We ran WC on In<sub>4</sub>PAsSb<sub>2</sub> [P-4m2] and found that its cell volume (8 atoms) is 242.8 Å³ and its volume per atom is 30.35 Å³.
We ran PET-MAD-S 1.6 (machine-learned potential) on Ti<sub>2</sub>HfNbC<sub>4</sub> [P4mm] and found that its cell volume (8 atoms) is 88.47 Å³ and its volume per atom is 11.06 Å³.
We ran PBE+U on BaEu<sub>2</sub>Ir<sub>4</sub>Si<sub>16</sub> [I4/mmm] and found that its cell volume is 847.8 Å³ and its number of formula units Z is 2.
When YCoAlGa [Cmc2<sub>1</sub>] is calculated with DFT (r2SCAN), the cell volume (16 atoms) is 277.7 Å³.
When InBAl2P4 [Pmm2] is calculated with SevenNet-0 (machine-learned potential), the cell volume is 154.2 Å³ and the number of atoms in the cell is 8.
We ran DFT (r2SCAN) on Ag<sub>2</sub>HgGeTe<sub>4</sub> [I-42m] and found that its cell volume is 516.7 Å³, its number of formula units Z is 2 and its volume per atom is 32.29 Å³.
When Zr<sub>2</sub>Sn<sub>2</sub>FeNi [P42<sub>1</sub>2] is calculated with DFT-PBEsol, the cell volume (Z = 2) is 208.1 Å³.
We ran MACE-MPA-0 (machine-learned potential) on InAlWO6 [No. 163] and found that its cell volume is 206.0 Å³ and its number of atoms in the cell is 18.
We ran DFT-PBEsol on MnFeNi [P3m1] and found that its cell volume (Z = 1) is 30.52 Å³.
We ran DFT (r2SCAN) on TaGe<sub>9</sub> [Pmma] and found that its cell volume is 1662 Å³ and its number of atoms in the cell is 80.
We ran DFT (LDA) on rock-salt strontium sulfide [Fm-3m] and found that its cell volume (8 atoms) is 207.6 Å³ and its volume per atom is 25.94 Å³.
When LiRh<sub>2</sub>B<sub>2</sub> [Fddd] is calculated with DFT (r2SCAN), the cell volume (Z = 8) is 538.4 Å³.